We ran DFT-r2SCAN on rhombohedral Zr2V3Mn [R-3m] and found that its imaginary part of the interband dielectric function at 0.5 eV is 88, its imaginary part of the interband dielectric function at 0.75 eV is 47, its imaginary part of the interband dielectric function at 1 eV is 33, its imaginary part of the interband dielectric function at 1.25 eV is 38, its imaginary part of the interband dielectric function at 1.5 eV is 41 and its imaginary part of the interband dielectric function at 2 eV is 28. When Sr2PtZn7 [P-4m2] is calculated with DFT-r2SCAN, the imaginary part of the interband dielectric function at 3 eV is 6.2 and the imaginary part of the interband dielectric function at 5 eV is 4.4. When tetragonal Sc5Mg2Ag2Zn [P4/mbm] is calculated with DFT-r2SCAN, the imaginary part of the interband dielectric function at 3 eV is 8.0 and the imaginary part of the interband dielectric function at 5 eV is 11. We ran DFT-r2SCAN on cubic ZrRhIrAl [F-43m] and found that its imaginary part of the interband dielectric function at 0.5 eV is 35, its imaginary part of the interband dielectric function at 0.75 eV is 32, its imaginary part of the interband dielectric function at 1 eV is 22, its imaginary part of the interband dielectric function at 1.25 eV is 12, its imaginary part of the interband dielectric function at 1.5 eV is 14 and its imaginary part of the interband dielectric function at 2 eV is 19. We ran DFT-r2SCAN on LaNi6Al6 [Immm] and found that its imaginary part of the interband dielectric function at 0.5 eV is 74, its imaginary part of the interband dielectric function at 0.75 eV is 54, its imaginary part of the interband dielectric function at 1 eV is 45, its imaginary part of the interband dielectric function at 1.25 eV is 32, its imaginary part of the interband dielectric function at 1.5 eV is 24 and its imaginary part of the interband dielectric function at 2 eV is 16. When orthorhombic Y2Ag5 [Ibam] is calculated with DFT-r2SCAN, the imaginary part of the interband dielectric function at 3 eV is 7.1 and the imaginary part of the interband dielectric function at 5 eV is 6.4. When Pt2AuB [R3m] is calculated with DFT-r2SCAN, the imaginary part of the interband dielectric function at 0.5 eV is 11, the imaginary part of the interband dielectric function at 0.75 eV is 26, the imaginary part of the interband dielectric function at 1 eV is 28, the imaginary part of the interband dielectric function at 1.25 eV is 27, the imaginary part of the interband dielectric function at 1.5 eV is 27 and the imaginary part of the interband dielectric function at 2 eV is 20. We ran DFT-r2SCAN on tetragonal MgPd7Sb2 [I4/mmm] and found that its imaginary part of the interband dielectric function at 0.5 eV is 88, its imaginary part of the interband dielectric function at 0.75 eV is 40, its imaginary part of the interband dielectric function at 1 eV is 23, its imaginary part of the interband dielectric function at 1.25 eV is 23, its imaginary part of the interband dielectric function at 1.5 eV is 28 and its imaginary part of the interband dielectric function at 2 eV is 19. When tetragonal Ni2Pt3Ag [P4/mmm] is calculated with DFT-r2SCAN, the imaginary part of the interband dielectric function at 0.5 eV is 103, the imaginary part of the interband dielectric function at 0.75 eV is 63, the imaginary part of the interband dielectric function at 1 eV is 45, the imaginary part of the interband dielectric function at 1.25 eV is 35, the imaginary part of the interband dielectric function at 1.5 eV is 27 and the imaginary part of the interband dielectric function at 2 eV is 20. We ran DFT-r2SCAN on orthorhombic W2NiIr [Pmmm] and found that its imaginary part of the interband dielectric function at 3 eV is 23 and its imaginary part of the interband dielectric function at 5 eV is 14. When monoclinic Zr2Ni2Zn3 [C2/m] is calculated with DFT-r2SCAN, the imaginary part of the interband dielectric function at 3 eV is 15 and the imaginary part of the interband dielectric function at 5 eV is 8.5. When BaPt2Zn3 [P6/mmm] is calculated with DFT-r2SCAN, the imaginary part of the interband dielectric function at 0.5 eV is 53, the imaginary part of the interband dielectric function at 0.75 eV is 32, the imaginary part of the interband dielectric function at 1 eV is 26, the imaginary part of the interband dielectric function at 1.25 eV is 18, the imaginary part of the interband dielectric function at 1.5 eV is 13 and the imaginary part of the interband dielectric function at 2 eV is 8.1. When orthorhombic HfTaIr [Pmmn] is calculated with DFT-r2SCAN, the imaginary part of the interband dielectric function at 3 eV is 15 and the imaginary part of the interband dielectric function at 5 eV is 12. We ran DFT-r2SCAN on fcc Tm and found that its imaginary part of the interband dielectric function at 3 eV is 10 and its imaginary part of the interband dielectric function at 5 eV is 2.7. When tetragonal Rh4Al [I4/m] is calculated with DFT-r2SCAN, the imaginary part of the interband dielectric function at 0.5 eV is 116, the imaginary part of the interband dielectric function at 0.75 eV is 106, the imaginary part of the interband dielectric function at 1 eV is 86, the imaginary part of the interband dielectric function at 1.25 eV is 79, the imaginary part of the interband dielectric function at 1.5 eV is 61 and the imaginary part of the interband dielectric function at 2 eV is 35. When rhombohedral CaMg2Cu9 [R-3m] is calculated with DFT-r2SCAN, the imaginary part of the interband dielectric function at 3 eV is 7.2 and the imaginary part of the interband dielectric function at 5 eV is 4.5. When Sc4ZnGaAl2 [R-3m] is calculated with DFT-r2SCAN, the imaginary part of the interband dielectric function at 0.5 eV is 1.9, the imaginary part of the interband dielectric function at 0.75 eV is 7.7, the imaginary part of the interband dielectric function at 1 eV is 12, the imaginary part of the interband dielectric function at 1.25 eV is 20, the imaginary part of the interband dielectric function at 1.5 eV is 38 and the imaginary part of the interband dielectric function at 2 eV is 26. We ran DFT-r2SCAN on La6CoRhPt2 [R3] and found that its imaginary part of the interband dielectric function at 0.5 eV is 58, its imaginary part of the interband dielectric function at 0.75 eV is 47, its imaginary part of the interband dielectric function at 1 eV is 37, its imaginary part of the interband dielectric function at 1.25 eV is 29, its imaginary part of the interband dielectric function at 1.5 eV is 25 and its imaginary part of the interband dielectric function at 2 eV is 16. When Ca3AuAl3 [C2/m] is calculated with DFT-r2SCAN, the imaginary part of the interband dielectric function at 3 eV is 7.4 and the imaginary part of the interband dielectric function at 5 eV is 5.0. When tetragonal TiTa2Cr [P4/mmm] is calculated with DFT-r2SCAN, the imaginary part of the interband dielectric function at 3 eV is 21 and the imaginary part of the interband dielectric function at 5 eV is 13. When ScMg2Pd2Ga [Pmc21] is calculated with DFT-r2SCAN, the imaginary part of the interband dielectric function at 0.5 eV is 110, the imaginary part of the interband dielectric function at 0.75 eV is 63, the imaginary part of the interband dielectric function at 1 eV is 38, the imaginary part of the interband dielectric function at 1.25 eV is 27, the imaginary part of the interband dielectric function at 1.5 eV is 24 and the imaginary part of the interband dielectric function at 2 eV is 17. When Zr2GaGe3 [Amm2] is calculated with DFT-r2SCAN, the imaginary part of the interband dielectric function at 0.5 eV is 43, the imaginary part of the interband dielectric function at 0.75 eV is 31, the imaginary part of the interband dielectric function at 1 eV is 23, the imaginary part of the interband dielectric function at 1.25 eV is 23, the imaginary part of the interband dielectric function at 1.5 eV is 27 and the imaginary part of the interband dielectric function at 2 eV is 25. When orthorhombic LaNi2Sn [Pmma] is calculated with DFT-r2SCAN, the imaginary part of the interband dielectric function at 3 eV is 11 and the imaginary part of the interband dielectric function at 5 eV is 7.1. When cubic SrMgPt4 [F-43m] is calculated with DFT-r2SCAN, the imaginary part of the interband dielectric function at 0.5 eV is 66, the imaginary part of the interband dielectric function at 0.75 eV is 43, the imaginary part of the interband dielectric function at 1 eV is 31, the imaginary part of the interband dielectric function at 1.25 eV is 32, the imaginary part of the interband dielectric function at 1.5 eV is 24 and the imaginary part of the interband dielectric function at 2 eV is 16. When rhombohedral SrAg3Se3 [R-3] is calculated with r²SCAN+rVV10, the imaginary part of the interband dielectric function at 0.5 eV is 23, the imaginary part of the interband dielectric function at 0.75 eV is 9.5, the imaginary part of the interband dielectric function at 1 eV is 4.2, the imaginary part of the interband dielectric function at 1.25 eV is 2.2, the imaginary part of the interband dielectric function at 1.5 eV is 0.93 and the imaginary part of the interband dielectric function at 2 eV is 0.09. When Mg8PtSn2 [Immm] is calculated with DFT-r2SCAN, the imaginary part of the interband dielectric function at 0.5 eV is 30, the imaginary part of the interband dielectric function at 0.75 eV is 26, the imaginary part of the interband dielectric function at 1 eV is 23, the imaginary part of the interband dielectric function at 1.25 eV is 25, the imaginary part of the interband dielectric function at 1.5 eV is 38 and the imaginary part of the interband dielectric function at 2 eV is 42. When tetragonal Y2HfIr4Si3 [P-4m2] is calculated with DFT-r2SCAN, the imaginary part of the interband dielectric function at 3 eV is 15 and the imaginary part of the interband dielectric function at 5 eV is 9.8. We ran DFT-r2SCAN on rhombohedral Ag3Zn2Al6 [R-3m] and found that its imaginary part of the interband dielectric function at 0.5 eV is 182, its imaginary part of the interband dielectric function at 0.75 eV is 78, its imaginary part of the interband dielectric function at 1 eV is 69, its imaginary part of the interband dielectric function at 1.25 eV is 62, its imaginary part of the interband dielectric function at 1.5 eV is 39 and its imaginary part of the interband dielectric function at 2 eV is 21. We ran DFT-r2SCAN on monoclinic BaPd3P2 [C2/m] and found that its imaginary part of the interband dielectric function at 0.5 eV is 67, its imaginary part of the interband dielectric function at 0.75 eV is 43, its imaginary part of the interband dielectric function at 1 eV is 30, its imaginary part of the interband dielectric function at 1.25 eV is 21, its imaginary part of the interband dielectric function at 1.5 eV is 15 and its imaginary part of the interband dielectric function at 2 eV is 9.8. When orthorhombic ScZn2Ge2 [Cmcm] is calculated with DFT-r2SCAN, the imaginary part of the interband dielectric function at 3 eV is 20 and the imaginary part of the interband dielectric function at 5 eV is 7.8. When LaSc4Cu5 [P4/mmm] is calculated with DFT-r2SCAN, the imaginary part of the interband dielectric function at 3 eV is 9.2 and the imaginary part of the interband dielectric function at 5 eV is 7.5. When ZrTiMnIr [F-43m] is calculated with DFT-r2SCAN, the imaginary part of the interband dielectric function at 3 eV is 22 and the imaginary part of the interband dielectric function at 5 eV is 16.